Calculations on Ge2 Pd2 Y1 (I4/mmm, no. 139) with GGA-PBEsol (remark: without LO-TO splitting) yield a highest phonon wavenumber at q = 0 (without LO–TO splitting) of 272 cm⁻¹. Calculations on Li3Au3Zn2 (Immm) with r²SCAN yield an average Li Bader charge of 0.86 e, an average Au Bader charge of -1.01 e and an average Zn Bader charge of 0.22 e. Calculations on a substitutionally disordered alloy of (NbₓCr₁₋ₓ)₂AlC (x = 0.25) (P6₃/mmc, no. 194) with r²SCAN yield a V/N of 12 Å^3/atom. With r2SCAN+rVV10, we obtain for As3 Ba3 Ga1 (Pnma, no. 62) a V/N of 32 Å^3/atom. With r2SCAN+rVV10, we obtain for Bi1 Cl6 Yb1 (C2, no. 5) an E_above_hull of 14 meV/atom, a cohesive energy of the solid of 3.38 eV per atom, a ρ of 4.14 g cm⁻³ and a SOC-corrected formation energy of -1.759 eV per atom. With r²SCAN, we obtain for Ge4 Ni4 Sc2 Y1 (Immm, no. 71) an incompressibility of 135 GPa. With r²SCAN, we obtain for Co4 Ga11 Zn1 (P2/m, no. 10) an incompressibility of 114 GPa. Calculations on CoTi on HfO₂ with r²SCAN (remark: a learned potential made the glass) yield an electrode work function (WF) after interface cleavage of 3.500 eV and an unrelaxed work of adhesion of 3.464 J/m^2. Calculations on Be2B24C (C222) with r²SCAN yield a V_zz at the C nucleus of 0.51 ×10²¹ V/m² and an EFG asymmetry (C) of 0.46. Calculations on Al1 Fe2 Zr2 (Immm, no. 71) (+3% uniaxial strain along [100]) with GGA-PBEsol yield a DOS within ~0.2 eV of E_F of 0.755 states/eV per atom, an elastic strain energy of 5.424 meV/atom and a σ (uniaxial, tension positive) of 3.785 GPa. With r2SCAN+rVV10, we obtain for Fm-3m NaF(100) on P-1 HfZrO4(001) [baddeleyite (001)] a W_sep of 0.739 J/m^2, a shortest nearest-neighbour distance across the interface of 2.04 angstrom and an interface dipole of -2.24 eV. With HSE, we obtain for a Ge-on-Te substitution in a-TeO₂ (mean over sites) (remark: this method failed its lab check; a learned potential made the glass; only 2 of 6 sites gave a value) an effective Hubbard correlation energy U of the defect in the -1 charge state of -1.43 eV. With r2SCAN+rVV10, we obtain for As5 F3 (P-3, no. 147) a V/N of 24 Å^3/atom. Calculations on As1 Ga3 Se1 Te2 (Cm, no. 8) with HSE yield an electronic part of the relative permittivity (ε_el) of 8.95, an index of refraction (n) of 2.99, a birefringence of 0.083, a sub-bandgap reflectance of 0.249 and an electronic polarizability of 32.9 Å³ per formula unit. Calculations on the neutral Y vacancy (site 1 of 2) in Ag2 Si4 Y3 (C2/m, no. 12) (27-atom cell, from the pure elements) with PET-OMAD-S (machine-learned potential) yield a formation enthalpy of 3.7 eV. Calculations on As1 Ga1 La4 Se2 (P2/m, no. 10) with r2SCAN+rVV10 yield an elastic stiffness constant C11 of 109 GPa, an elastic stiffness constant C12 of 34.6 GPa, an elastic stiffness constant C13 of 47.4 GPa, an elastic stiffness constant C22 of 109 GPa, an elastic stiffness constant C23 of 51.5 GPa and an elastic stiffness constant C33 of 99.7 GPa.